Calculated properties

compound  symmetry  functional  result
NbZrCN  P4mm, no. 99  r²SCAN  unit cell volume 187.9 Å³; number of atoms in the cell 16; volume per atom 11.74 Å³
TiPbO$_{3}$  Amm2, no. 38  r²SCAN  unit cell volume 125.7 Å³; number of formula units Z 2; volume per atom 12.57 Å³
ZrLiSbS$_{4}$  Imma, no. 74  r²SCAN  unit cell volume 646.0 Å³; number of formula units Z 4; volume per atom 23.07 Å³
Mn$_{2}$CaSi$_{2}$  I4/mmm, no. 139  r²SCAN  unit cell volume 176.2 Å³; number of formula units Z 2